First-principles data

Q: What does r²SCAN with HSE06 band edges give for Er_{Ta} in B-Ta2O5 [C2/c, #15] (remark: further charges may be stable; 4f levels left out)?
A: The double acceptor level (-/2-) below Ec is 3.51 eV.